crystal & space group & method & remark & result \\
\hline
tetragonal MnK$_{2}$RbS$_{4}$ & #121 & r²SCAN+rVV10 & - & unit-cell volume 487.8 Å³; number of atoms in the cell 16 \\
β-platinum diiodide & P2$_{1}$/c, no. 14 & PET-OMAD-S (machine-learned potential) & - & volume of the conventional unit cell 377.7 Å³; number of atoms in the cell 12 \\
scandium indium selenide ScIn$_{2}$Se$_{4}$ & R$\bar{3}$m, no. 166 & rev-vdW-DF2 & - & cell volume (hexagonal axes, Z = 3) 581.3 Å³ \\
gittinsite (CaZrSi$_{2}$O$_{7}$) & - & r2SCAN & - & conventional cell volume (22 atoms) 274.2 Å³ \\
yttrium rhodium silicide YRhSi & P4/nmm, no. 129 & SevenNet-0 (machine-learned potential) & - & volume of the conventional unit cell 115.8 Å³; number of formula units Z 2; volume per atom 19.30 Å³ \\
In5N2As3 & R3m & PBEsol & - & unit cell volume (hexagonal axes, Z = 3) 679.0 Å³; volume per atom 22.63 Å³ \\
potassium palladium telluride K$_{2}$PdTe$_{2}$ & Cmc2$_{1}$, no. 36 & MACE-MPA-0 (machine-learned potential) & - & unit cell volume (20 atoms) 696.3 Å³ \\
NaCaSbO$_{4}$ & Pbcn, no. 60 & r2SCAN & - & unit cell volume 382.2 Å³; number of formula units Z 4 \\
Mg3ZnO4 & Pmmm & BLYP & - & conventional cell volume 80.68 Å³; number of formula units Z 1 \\
Hg$_{2}$AuCu intermetallic & P4/mmm, no. 123 & PBEsol & - & cell volume V (4 atoms) 69.84 Å³ \\
lanthanum titanium tungsten oxide La$_{4}$Ti$_{2}$W$_{7}$O$_{27}$ & P321, no. 150 & r2SCAN & - & cell volume V 1053 Å³; number of formula units Z 2 \\
magnesium iron aluminum germanide Mg$_{3}$FeAl$_{3}$Ge$_{2}$ & P$\bar{6}$2m, no. 189 & r2SCAN & - & unit cell volume (9 atoms) 150.4 Å³ \\
Rb2CoPtF6 & P4/mmm & r²SCAN+U & - & cell volume V (Z = 1) 153.9 Å³ \\
C15 Mg2La & Fd-3m & PET-MAD-S 1.6 (machine-learned potential) & - & volume of the conventional unit cell (24 atoms) 671.9 Å³ \\
cadmium manganese telluride CdMnTe$_{2}$ & P4/mmm, no. 123 & LDA & not the ground state & unit cell volume 99.41 Å³; number of atoms in the cell 4; volume per atom 24.85 Å³ \\
Cr3Pd & Pm-3n & PBEsol & - & unit cell volume 96.99 Å³; number of formula units Z 2; volume per atom 12.12 Å³ \\
In$_{3}$Ga$_{2}$P$_{2}$Bi$_{3}$ & R3m, no. 160 & PBEsol & - & unit cell volume (hexagonal axes, Z = 3) 906.8 Å³ \\
CoNi$_{5}$Al$_{2}$ intermetallic & I4/mmm, no. 139 & r2SCAN & - & unit cell volume 177.0 Å³; number of formula units Z 2 \\
SrCr$_{2}$O$_{7}$ (strontium dichromate) & P4$_{2}$/nmc, no. 137 & r2SCAN & - & unit cell volume 1194 Å³; number of formula units Z 8 \\
lithium samarium sulfide LiSmS$_{2}$ & R$\bar{3}$m, no. 166 & r2SCAN & - & unit-cell volume (hexagonal axes, Z = 3) 257.9 Å³; volume per atom 21.49 Å³ \\
B$_{3}$N$_{2}$P & I$\bar{4}$m2, no. 119 & PBE & - & unit cell volume 92.71 Å³; number of formula units Z 2 \\
Sr2SiO4 & Fddd & r2SCAN & - & volume of the conventional unit cell (Z = 8) 849.6 Å³ \\
Rb2SrCdP2 & P-4m2 & PBEsol & - & unit cell volume (6 atoms) 183.3 Å³ \\
hafnium niobium aluminum carbide HfNb$_{2}$AlC$_{2}$ & P6$_{3}$/mmc, no. 194 & r2SCAN & - & volume of the unit cell (Z = 2) 166.3 Å³ \\
CsCl-type CoGa & - & r2SCAN & - & volume of the unit cell (Z = 1) 23.00 Å³ \\
strontium uranium tantalum oxide SrUTaO$_{6}$ & P$\bar{3}$1c, no. 163 & r²SCAN+U & - & cell volume (Z = 2) 280.1 Å³; volume per atom 15.56 Å³ \\
Mo2Nb2S7Se & P3m1 & PBE+D3(BJ) & - & conventional cell volume (12 atoms) 218.8 Å³ \\
molybdenum tungsten oxide MoWO$_{5}$ & I4mm, no. 107 & MACE-MPA-0 (machine-learned potential) & - & cell volume V (Z = 2) 263.9 Å³ \\
Sr$_{2}$TeCl$_{2}$ & P$\bar{3}$m1, no. 164 & r²SCAN+rVV10 & - & unit cell volume 158.1 Å³; number of atoms in the cell 5 \\
Ti$_{6}$Ni$_{4}$InGa intermetallic & I4/mmm, no. 139 & HSE06 & - & volume of the conventional unit cell 353.0 Å³; number of formula units Z 2 \\
MnPd$_{3}$In$_{2}$ intermetallic & Cmmm, no. 65 & r2SCAN & - & conventional cell volume 399.6 Å³; number of atoms in the cell 24 \\
Ca$_{3}$NSb & Pm$\bar{3}$m, no. 221 & PBE+D3 & - & volume of the conventional unit cell 111.9 Å³; number of atoms in the cell 5 \\